DFT results

At the DFT (LDA) level, tetragonal CoPtAl<sub>2</sub> intermetallic (space group P4/mmm, No. 123) shows a volume of the unit cell of 50.35 Å³ and a number of atoms in the cell of 4.

According to r2SCAN+rVV10, monoclinic strontium selenite (SrSeO<sub>3</sub>) (space group P2<sub>1</sub>/m, No. 11) has a unit cell volume of 149.8 Å³ and a number of formula units Z of 2.

At the SCAN level, InGaSe2 (space group P4/mmm) shows a unit-cell volume of 91.84 Å³, a number of atoms in the cell of 4 and a volume per atom of 22.96 Å³.

At the r2SCAN+D3 level, AlB2-type chromium diboride shows a unit cell volume (3 atoms) of 23.13 Å³ and a volume per atom of 7.710 Å³.

According to DFT-r2SCAN, tetragonal calcium sulfate (CaSO<sub>4</sub>) (space group I4<sub>1</sub>/a, No. 88) has a unit cell volume of 273.6 Å³ and a number of atoms in the cell of 24.

At the DFT-r2SCAN level, tetragonal Ba<sub>2</sub>Ga<sub>2</sub>Rh<sub>2</sub>F<sub>3</sub> (barium gallium rhodium fluoride) (space group P4/nmm, No. 129) shows a cell volume of 341.8 Å³, a number of atoms in the cell of 18 and a volume per atom of 18.99 Å³.

According to DFT-r2SCAN, Fe5Pd6Cu (space group Immm) has a volume of the unit cell of 327.8 Å³ and a number of formula units Z of 2.

According to DFT-PBEsol, B3 titanium carbide has a unit cell volume (Z = 4) of 102.9 Å³.